First-principles data

PBEsol gives Sr2Sb2O2S3 (space group C2/m, #12) a ΔHf of -1.60 eV atom⁻¹.
r²SCAN gives a neutral Sr vacancy in Sr4AlTaO8 (space group Cmmm) (site 4j at 0 0.14 0.5, Sr-rich) a ΔEf of 8.14 eV.
HSEsol predicts that VZrPtS6 (space group P3m1, #156) (in the unit cell of HfZrPtS6) has a net magnetization of 0.11 μB/atom.
r²SCAN predicts that Rh3CuGa4 (space group I4/mmm, #139) has a 4d-projected electron count per Rh site in the occupied bands of 8.4, a mean energy of the filled rhodium 4d states measured from the Fermi level of -3.03 eV, a 3d-projected electron count per Cu site in the occupied bands of 9.7, a mean energy of the filled copper 3d states measured from the Fermi level of -3.66 eV, a 4s-projected electron count per Ga site in the occupied bands of 1.0 and a mean energy of the filled gallium 4s states measured from the Fermi level of -7.95 eV.
r²SCAN+rVV10 predicts that Fr2Li2HfTe4 (space group C222, #21) has an electron effective mass of 1.10 mₑ.
r²SCAN gives ZrFe4Pt (space group F-43m, #216) an imaginary part of the dielectric constant due to interband transitions at 3 eV of 14 and an imaginary part of the dielectric constant due to interband transitions at 5 eV of 10.
DD-RSH-CAM gives K on the Ba site in Ba3Al4O9 (space group P-1, #2) (Wyckoff 2i, at 0.3 0.22 0.46 in direct coordinates) (remark: further charges may be stable) a (0/-1) thermodynamic transition level above the valence band edge of 2.73 eV and a (0/-1) thermodynamic transition level below the conduction band edge of 4.74 eV.
HSE06 gives CdGe2Br6 (space group C2/m, #12) (remark: doubtful: it includes the strain energy of another functional's geometry) a ΔHf of -0.75 eV atom⁻¹.
r²SCAN+rVV10 with HSE06 band edges gives P63/mmc Mg(10-11) on R-3m RbLaS2(10-14) (remark: this method failed a lab check: a barrier's change between two metals on one substrate) a φBn of 0.389 eV and a φBp of 3.04 eV.
r²SCAN predicts that UPdPt6 (space group P4/mmm) has a mean U Bader volume of 15.7 Å^3, a mean Pd Bader volume of 14.5 Å^3 and a mean Pt Bader volume of 16.8 Å^3.
SOGGA predicts that a neutral S-on-Se antisite in Mo3ReS6Se2 (space group Pmm2, #25) (24-atom simulation cell) (remark: doubtful: the cells may differ in a second way, such as a distortion that only some of them made, so their differences needn't come from the stated change) has a near-Fermi-level density of states (DOS, window half-width ≈ 0.4 eV) of 0.190 states/eV per atom.
r²SCAN+rVV10 gives tetragonal TiSb2(110) grown on orthorhombic BaAg2(011) a W_sep of 1.29 J/m², a shortest nearest-neighbour distance across the interface of 2.67 Å and a work function difference (film minus the substrate) of 2.35 eV.
r²SCAN+rVV10 gives a neutral Sn vacancy defect in Ag2BeSnSe4 (space group I-4, #82) (Sn-rich growth conditions) (remark: ends as another defect, in which one Be atom has moved into the empty site) a ΔEf of 3.61 eV.
r²SCAN gives MgZrN2 (space group R-3m, #166) (evaluated at temperature T = 300 K) a cubic anharmonicity of the forces at classical thermal amplitudes as a percentage of the harmonic term of 12, a 100 × τ_4ph⁻¹/τ_total⁻¹ for heat-carrying modes of 6 and a tunnelling contribution as a percentage of thermal conductivity of 2.
HSE06+SOC predicts that BiZnInS4 (space group Imma, #74) has an intrinsic carrier concentration at 900 K of 4.8e+16 per cm³.
r²SCAN predicts that 6H-perovskite Ba3EuRu2O9 (evaluated at temperature T = 300 K) has an upper cut-off frequency enclosing 50% of the integrated spectral thermal conductivity κ(ω) of 65 cm^-1 and an upper cut-off frequency enclosing 90% of the integrated spectral thermal conductivity κ(ω) of 210 cm^-1.